TaGaO3 (space group R-3) by r²SCAN+rVV10 -> cell volume V (hexagonal axes) 473.4 Å³, number of atoms in the cell 30
SnHfO4 (space group P4/mmm) by DFT (PBEsol) -> cell volume V (Z = 1) 64.76 Å³
zinc blende SnGe by GFN1-xTB (tight binding) -> cell volume V 226.2 Å³, number of formula units Z 4
HgCdTe2 (space group R3m) by r2SCAN meta-GGA -> cell volume V (hexagonal axes) 425.0 Å³, number of atoms in the cell 12
GaIr2Mn2Ti2Si (space group P-4m2) by r2SCAN meta-GGA -> cell volume V 105.5 Å³, number of atoms in the cell 8, volume per atom 13.19 Å³
Fe3La4O12 (space group P-1) by r2SCAN meta-GGA -> cell volume V 234.5 Å³, number of atoms in the cell 19
HfNbN2 (space group P3m1) by MACE-MPA-0 (machine-learned potential) (remark: doubtful: it relaxed to a cell whose proportions differ from the given one's by over 8%) -> cell volume V (4 atoms) 54.88 Å³
MoVTi3C5 (space group Cm) by DFT (PBEsol) -> cell volume V (Z = 2) 193.2 Å³
InGa6P3Sb4 (space group R3m) by PET-OMat-S (machine-learned potential) -> cell volume V (hexagonal axes) 1126 Å³, number of atoms in the cell 42
GaFeBaSe4 (space group P1) by r²SCAN+rVV10 -> cell volume V (14 atoms) 393.3 Å³
H3AlS3 (space group P2_12_12_1) by MACE-MPA-0 (machine-learned potential) -> cell volume V (Z = 4) 395.4 Å³
InCaCsBr6 (space group P312) by r²SCAN+D4 -> cell volume V (9 atoms) 363.0 Å³, volume per atom 40.33 Å³
Al6Mg5O14 (space group P-1) by r2SCAN meta-GGA -> cell volume V 467.5 Å³, number of atoms in the cell 50
Au8FeMnSc2 (space group I4/mmm) by PET-OMat-S (machine-learned potential) -> cell volume V 424.0 Å³, number of atoms in the cell 24
NbScO4 (space group C2/c) by DFT (PBEsol) -> cell volume V 259.3 Å³, number of formula units Z 4
β-cristobalite SiO2 (space group I-42d) by r2SCAN meta-GGA -> cell volume V 180.4 Å³, number of atoms in the cell 12
CdAu2SiS2Se2 (space group C2) by DFT (PBEsol) -> cell volume V 368.0 Å³, number of atoms in the cell 16
Sr2LaNbO6 (space group C2/m) by SevenNet-l3i5+D3(BJ) (machine-learned potential) -> cell volume V (20 atoms) 305.5 Å³
Al2GaInP4 (space group P3m1) by DFT-LDA -> cell volume V 170.2 Å³, number of atoms in the cell 8, volume per atom 21.28 Å³
Sn2Te3 (space group R-3m) by rev-vdW-DF2 -> cell volume V (hexagonal axes, Z = 3) 476.9 Å³
Zn3PI3 (space group Pm) by r²SCAN+rVV10 -> cell volume V (Z = 1) 204.6 Å³, volume per atom 29.23 Å³
CrLiF4 (space group P2_1/c) by r²SCAN+U -> cell volume V 126.5 Å³, number of atoms in the cell 12
BiK3Se4 (space group Cmmm) by DFT (PBEsol) -> cell volume V (16 atoms) 486.3 Å³
Ca2SSe (space group R-3m) by DFT (PBEsol) -> cell volume V (hexagonal axes) 285.1 Å³, number of formula units Z 3
ZrHfSi4N6 (space group P3m1) by DFT (PBEsol) -> cell volume V (12 atoms) 125.0 Å³
Li2AlMoO4 (space group Pc) by r²SCAN+U -> cell volume V (16 atoms) 144.8 Å³, volume per atom 9.050 Å³
Se (space group P3_121) by PET-OMat-S+D3(BJ) (machine-learned potential) -> cell volume V 75.93 Å³, number of atoms in the cell 3
HfZr2S6 (space group P-31m) by rev-vdW-DF2 -> cell volume V 200.2 Å³, number of formula units Z 1, volume per atom 22.24 Å³
HfSi4Ge5 (space group I-4m2) by SevenNet-0 (machine-learned potential) -> cell volume V (Z = 2) 459.0 Å³, volume per atom 22.95 Å³
Nb3O7F (space group Cmmm) by r2SCAN meta-GGA -> cell volume V (Z = 2) 312.8 Å³
SnHfTe4 (space group P-3m1) by rev-vdW-DF2 -> cell volume V 371.2 Å³, number of formula units Z 2
Sn2ZrSc (space group P2/c) by r2SCAN meta-GGA -> cell volume V (16 atoms) 374.6 Å³